DFT results

| crystal | space group | method | result |
|---|---|---|---|
| Cs2CeI4Cl2 | C2/m | r2SCAN+rVV10 | unit-cell volume (18 atoms) 742.9 Å³ |
| SiBi4Te7 | P-3m1 | rev-vdW-DF2 | volume of the conventional unit cell 395.5 Å³; number of atoms in the cell 12; volume per atom 32.96 Å³ |
| BaOs4Al4 | P4/nmm | DFT (r2SCAN) | unit cell volume 313.4 Å³; number of atoms in the cell 18 |
| dolerophanite (Cu2O(SO4)) | - | r2SCANh | unit-cell volume 379.2 Å³; number of formula units Z 4 |
| SrZrTeO6 | P312 | DFT (r2SCAN) | unit cell volume 133.9 Å³; number of formula units Z 1 |
| CsBa2AgHg2Te2Se2F2 | Cm | r2SCAN+rVV10 | cell volume V (48 atoms) 1376 Å³ |
| Zr6SnSi | Pm-3 | r2SCAN+SOC | unit cell volume 169.9 Å³; number of formula units Z 1; volume per atom 21.24 Å³ |
| InAlBi2 | R3m | DFT (r2SCAN) | cell volume (hexagonal axes) 848.6 Å³; number of formula units Z 6 |
| BeBON | R3m | DFT (r2SCAN) | volume of the unit cell (hexagonal axes) 76.08 Å³; number of atoms in the cell 12 |
| Mg2ZnCd3Se4Te2 | Cm | HISS | volume of the conventional unit cell 693.3 Å³; number of formula units Z 2; volume per atom 28.89 Å³ |
| Sc2NbB5 | Cmcm | DFT (r2SCAN) | unit cell volume 332.5 Å³; number of formula units Z 4 |
| MgO | Fm-3m | PET-OMAD-S (machine-learned potential) | conventional cell volume 75.06 Å³; number of atoms in the cell 8; volume per atom 9.383 Å³ |